DFT results

formula	symmetry	functional	remark	result
orthorhombic PtHf2O6	#58	r²SCAN	-	total magnetic moment per formula unit 0.00 μB
tetragonal AlPS4 (aluminum thiophosphate)	#112	r²SCAN+D4	-	net moment per formula unit 0.00 μB
rhombohedral ScRhO3	#161	r²SCAN	-	total magnetic moment 0.00 μB per formula unit
tetragonal UAsTe	#129	r²SCAN-L	-	total spin moment 2.47 μB/formula unit
monoclinic Lu2GeO5	#15	r²SCAN+rVV10	-	total spin moment 0.00 μB per formula unit
monoclinic SrHfSiO5	#15	r²SCAN+rVV10	-	total magnetic moment 0.00 μB per formula unit
Nb7Sb	I4/mmm	r²SCAN	-	magnetic moment 0.00 μB/formula unit
cubic Ni3In7	#229	r²SCAN	-	total magnetic moment per formula unit 0.00 μB
PuOs2Si2	I4/mmm	GGA-PBEsol	-	total spin moment 4.97 μB/formula unit
NdOBr	P4/nmm	r²SCAN	4f moments left out	total spin moment 0.00 μB per formula unit
hexagonal MnFe6Ge6	#191	r²SCAN	-	total spin moment 17.10 μB/formula unit
beta-strontium imide	-	r²SCAN	-	total magnetic moment 0.00 μB/formula unit